* CsCl-type LaIn: r2SCAN relative increase in electrical resistivity with temperature at 300 K 0.34 % per K, resistivity ρ at T = 77 K 11 micro-ohm cm, ρ_wire (8 nm, 300 K, best of three axes) 87 micro-ohm cm, electronic mean free path λ at T = 300 K weighted by contribution to the current 8.8 nm, Drude lifetime τD at T = 300 K 11 fs, Wiedemann–Franz estimate of κe at T = 300 K 16 W/m·K
* tetragonal RhGa4Al in #140: r2SCAN relative increase in electrical resistivity with temperature at 300 K 0.35 % per K, resistivity ρ at T = 77 K 10 micro-ohm cm, ρ_wire (8 nm, 300 K, best of three axes) 48 micro-ohm cm, electronic mean free path λ at T = 300 K weighted by contribution to the current 3.1 nm, Drude lifetime τD at T = 300 K 5.1 fs, Wiedemann–Franz estimate of κe at T = 300 K 13 W/m·K
* Y4Rh7Sn6 in Im-3m: PBEsol+SOC relative increase in electrical resistivity with temperature at 300 K 0.35 % per K, resistivity ρ at T = 77 K 7.1 micro-ohm cm, ρ_wire (8 nm, 300 K, best of three axes) 62 micro-ohm cm, electronic mean free path λ at T = 300 K weighted by contribution to the current 6.8 nm, Drude lifetime τD at T = 300 K 16 fs, Wiedemann–Franz estimate of κe at T = 300 K 18 W/m·K